| crystal | symmetry | theory | HSE06-calculated refractive-index anisotropy Δn | n (HSE06) |
|---|---|---|---|---|
| indium aluminum arsenide In3AlAs4 | P-43m, cubic | HSE06, on the structure from r²SCAN+rVV10, of the electrons alone, at long wavelengths | 0.000 | 3.223 |